[HSE06] Pb2ZrTiO6 (Cm): calculated band gap = 3.93 eV
[BEEF-vdW] AlB2-type YB₂, O on the B site, on 1 of 16 sublattice sites: substitution energy = -1.95 eV
[r2SCAN] Ti₈C₃As₂N₃ (P3̄m1, no. 164): mean Bader charge (Ti) = 1.69 e, mean Bader charge (C) = -1.88 e, mean Bader charge (As) = -1.17 e, mean Bader charge (N) = -1.85 e
[r2SCAN+rVV10] orthorhombic Sb₂Se₃ (Pnma, no. 62): mean Bader basin volume (Sb) = 24.0 Å³, mean Bader basin volume (Se) = 30.3 Å³
[MACE-MPA-0 (machine-learned potential)] SrAu2Sn2 (I4/mmm): volume = 26.2 Å³/atom
[r2SCAN] Cu₂ZrTeS₂ (C2/m, no. 12): field gradient Vzz (Zr) = 4.39 ×10²¹ V/m², field gradient's asymmetry (Zr) = 0.70, quadrupole coupling size (Zr) = 18.7 MHz, highest NQR line (Zr) = 5.19 MHz, field gradient Vzz (Te) = -11.9 ×10²¹ V/m², field gradient's asymmetry (Te) = 0.57
[PBEsol] LiBa₄Bi₃O₁₂ (Im3̄m, no. 229), with the lattice vectors of LiBa₄Ta₃O₁₂: median energy of the optical transitions = 7.253 eV
[r2SCAN] CrCo₂Zn₂ (I4/mmm, no. 139): resistivity times mean free path along worst axis = 104 ×10⁻¹⁶ Ω m²
[r2SCAN] Ba₂NiIrIn₄ (Amm2, no. 38) (remark: metallic, and in good metals electrons carry most of the heat): bulk over shear modulus = 1.86, longitudinal sound speed = 3.27 km/s, transverse sound speed = 1.83 km/s, mean sound speed = 2.03 km/s, Debye temperature = 204 K, minimum lattice thermal conductivity = 0.44 W/(m K)
[HSE06] (001)-oriented HgZnTe₂ surface (I4̄2d, no. 122), top layer Hg (out of HgZn), then 2 Te, from the bulk band edges: surface electron affinity = 4.15 eV
[PET-MAD-S 1.6 (machine-learned potential)] Rh₂CuGa (Fm3̄m, no. 225) (remark: without LO-TO splitting): highest zone-center phonon = 229 cm-1
[r2SCAN] CdZn₂O₃ (Cc, no. 9), at T = 300 K: lattice thermal conductivity (a) = 11 W/(m K), lattice thermal conductivity (b) = 9.2 W/(m K), lattice thermal conductivity (c) = 11 W/(m K)